According to r²SCAN+rVV10, orthorhombic InBa2TeS5 (Cmc2_1) has a centroid of the occupied Te 5s PDOS (EF = 0) of -11.89 eV, a Te 5p electron count per atom (filled states) of 3.3, a S 3p electron count per atom (filled states) of 4.9 and a centroid of the occupied S 3p PDOS (EF = 0) of -2.97 eV. According to r²SCAN+U, Ce2Zr2O7 (Fd-3m) has a calculated Eg^dir of 1.79 eV. At the r²SCAN level, cubic Mn-Ni-Pd compound MnNi4Pd (F-43m) shows a saturation magnetisation μ_0M_s of 1.07 T and a spin polarisation at the Fermi level of -68 %. According to r²SCAN+rVV10 shifted to the HSE06 gap, trigonal KGaBiH (potassium gallium bismuth hydride) (P3m1) has a real part of the refractive index at 589 nm with the electric field perpendicular to c of 3.50 and a refractive index along the c axis at 589 nm of 2.67. At the r²SCAN+rVV10 level, monoclinic SrHfBr6 (strontium hafnium bromide) (C2/m) shows an effective mass of electrons of 1.50 m_e. At the HSE06 with spin–orbit coupling level, conduction-band electrons in monoclinic Ca2Si5N8 (Cc) shows a Seebeck coefficient at 600 K and a carrier concentration of 1e+18 cm⁻³ of -506 μV/K, a Seebeck coefficient at 600 K and a carrier concentration of 1e+19 cm⁻³ of -310 μV/K, a Seebeck coefficient at 600 K and a carrier concentration of 1e+20 cm⁻³ of -134 μV/K and a Seebeck coefficient at 600 K and a carrier concentration of 1e+21 cm⁻³ of -29 μV/K. According to r²SCAN+U, MnSnO4 (I41md) has a mean net atomic charge of Mn from Bader analysis of 2.06 e, a mean net atomic charge of Sn from Bader analysis of 2.63 e and a mean net atomic charge of O from Bader analysis of -1.17 e. According to HSE06, rhombohedral Rb-K-Hg-Bi compound Rb2KHg3Bi2 (R-3m) (in the unit cell of Rb2KAu3Bi2) has a calculated band-gap energy of 0.0 eV.